Computed values

crystal  symmetry  theory  bulk elastic modulus [GPa]
cubic Sn<sub>23</sub>Fe<sub>6</sub>  Fm-3m, #225  r²SCAN  56
tetragonal GaPt<sub>5</sub>Fe<sub>4</sub>  P4/mmm, #123  r²SCAN  215
Hf4Os3Zn  R-3m  r²SCAN  204
tetragonal tin ditelluride (SnTe<sub>2</sub>)  I-42d, #122  r2SCAN+rVV10  18
rhombohedral Zn<sub>2</sub>Au<sub>4</sub>CuY  R-3m, #166  r²SCAN  112
orthorhombic Al<sub>5</sub>Au<sub>2</sub>Ca  Immm, #71  r²SCAN  93
hexagonal SnPtSc  P6<sub>3</sub>mc, #186  PBEsol  110
tetragonal LaLiO<sub>2</sub>  P4/mmm, #123  r²SCAN  133
tetragonal PtCaAs  I4<sub>1</sub>md, #109  r²SCAN  94
triclinic Cu<sub>8</sub>Sr<sub>16</sub>O<sub>23</sub>  P-1, #2  r²SCAN  102
orthorhombic In<sub>6</sub>AgSc<sub>5</sub>  Immm, #71  r²SCAN  71
2H delafossite silver aluminate  -  r²SCAN  175